At the DFT-r2SCAN level, dimolybdenum carbide (#164) shows a volume of 12.5 Å³ per atom. According to DFT-r2SCAN, Ba2Ti2Te5 (Pm) has an enthalpy of formation of -1.34 eV atom⁻¹. According to r2SCAN+rVV10 with independent particles and HSE06's gap, Cs6Cd6Te11 (#1) (gap: HSE06, wavelength: 589, thickness: 500) has a variation of the optical absorption onset with polarisation of 1.37 eV, an optical absorption coefficient α at 589 nm of 1.89 per μm, a photovoltaic efficiency limit for an absorber thickness of 500 nm of 22.2 % and an independent-particle electronic dielectric constant of 5.76. At the r2SCAN+rVV10 level, Sn(100) on CrB-type YSi(111) shows an equilibrium interface separation deq of 2.43 Å. At the HSE06 + SOC level, the InAlP (In fraction 0.1875)/GaAsP (P fraction 0.5) heterojunction, (001) orientation, at the in-plane lattice constant of AlP shows a conduction-band offset (GaAs0.5P0.5 minus In0.1875Al0.8125P) of 0.530 eV, a valence-band offset (In0.1875Al0.8125P minus GaAs0.5P0.5) of -0.777 eV, a theoretical bandgap of In0.1875Al0.8125P of 2.120 eV and a theoretical bandgap of GaAs0.5P0.5 of 1.873 eV. At the DFT-PBEsol level, Al2NP (#160) (under 2 GPa) shows a volume of 14.7 Å³ per atom. At the DFT-HSE06 level, K2NaOI (#123) shows a theoretical Eg^dir of 2.58 eV, a theoretical band gap in the presence of spin-orbit coupling of 2.56 eV and a theoretical minimum direct band gap with spin-orbit coupling of 2.56 eV. At the DFT (LDA) level, Mg2ZnAl (P21/m) (P21/m order with 100% unlike pairs) (remark: doubtful: it includes the strain energy of another functional's geometry) shows a ΔE relative to the Amm2 configuration of -2.266 meV per atom. At the r2SCAN + SOC level, CaCd2Sb2 (#164) (remark: The undoped crystal's own electrons and holes change the coefficient by 10 μV/K or more up to 10¹⁸ per cm³ at 600 K and up to 10¹⁹ at 900 K, and the second set's often at heavier doping and lower temperature too. Those values, of which some even have their sign reversed, hang on the gap, and on giving electrons and holes the same relaxation time. r2SCAN usually makes a gap too narrow. HSE06 gives these bands a gap of 0.56 eV) shows an undoped Seebeck coefficient at 300 K of -157 uV/K, an undoped Seebeck coefficient at 600 K of -159 uV/K and an undoped Seebeck coefficient at 900 K of -132 uV/K. According to r2SCAN+rVV10, GeWTe3 (#1) has an enthalpy of formation of -0.07 eV atom⁻¹. At the DFT-r2SCAN level, Zr3RhGa3 (#63) shows a CIELAB lightness of 75, a redness (a*) of 2, a CIELAB b* of 6 and a chroma in the CIE L*a*b* colour space of 6. According to DFT-r2SCAN, InNbO4 (Cmmm) has an electric field gradient Vzz at In of 9.30 ×10²¹ V/m², a η of the EFG at In of 0.37, an In quadrupolar coupling magnitude of 174 MHz, a position of the highest-frequency peak in the indium NQR spectrum of 28.6 MHz, an electric field gradient Vzz at Nb of -11.5 ×10²¹ V/m² and a η of the EFG at Nb of 1.